Bi2ErO4Br in P4/mmm; r2SCAN; static dielectric constant: 23
aluminium selenide in Cc; r2SCAN; static dielectric constant: 8
CaGe4O9 in C2; r2SCAN; static dielectric constant: 12
Ga3AlIn2As6 in P1; r2SCAN (remark: doubtful); static dielectric constant: 14